{"compound": "Rb3Ce2AcTe6", "space_group": "C2/m", "method": "r2SCAN+rVV10", "unit cell volume [Å³]": 979.7, "number of atoms in the cell": 24}
{"compound": "monoclinic nickel cobalt ruthenium silicide (Ni2CoRu3Si4)", "space_group": "P2/m", "method": "MACE-MPA-0 (machine-learned potential)", "cell volume (10 atoms) [Å³]": 131.7}
{"compound": "ScAuSnS3", "space_group": "Cmcm", "method": "r2SCAN", "cell volume V (24 atoms) [Å³]": 538.5}
{"compound": "orthorhombic Au-Sn compound AuSn4", "space_group": "Ccce", "method": "PET-MAD-S 1.6 (machine-learned potential)", "volume of the unit cell [Å³]": 511.7, "number of formula units Z": 4, "volume per atom [Å³]": 25.59}
{"compound": "tetragonal barium lanthanum telluride (BaLa5Te8)", "space_group": "I-4", "method": "PBEsol", "conventional cell volume (28 atoms) [Å³]": 891.0}
{"compound": "rhombohedral nickel telluride (NiTe)", "space_group": "R3m", "method": "r2SCAN+rVV10", "conventional cell volume (hexagonal axes) [Å³]": 338.9, "number of atoms in the cell": 18}
{"compound": "cubic magnesium zinc oxide (Mg3ZnO4)", "space_group": "P-43m", "method": "PET-OMat-S (machine-learned potential)", "unit-cell volume [Å³]": 98.32, "number of atoms in the cell": 8}
{"compound": "rhombohedral Ga2Al2BSb5", "space_group": "R3m", "method": "r2SCAN", "unit cell volume (hexagonal axes, 30 atoms) [Å³]": 812.0}
{"compound": "monoclinic titanium hafnium molybdenum carbide (Ti2HfMoC4)", "space_group": "P2/m", "method": "optB86b-vdW", "unit-cell volume [Å³]": 85.27, "number of atoms in the cell": 8}
{"compound": "NbMo2Si6", "space_group": "C222", "method": "MACE-MPA-0 (machine-learned potential)", "unit cell volume (18 atoms) [Å³]": 249.3}
{"compound": "tetragonal Sc-Ag-Zn compound Sc3Ag2Zn", "space_group": "P4/mmm", "method": "MS-PBEl", "cell volume V [Å³]": 118.5, "number of formula units Z": 1}
{"compound": "tetragonal cesium rubidium fluoride (CsRbF4)", "space_group": "P4/mmm", "method": "r2SCAN", "unit cell volume (6 atoms) [Å³]": 120.0}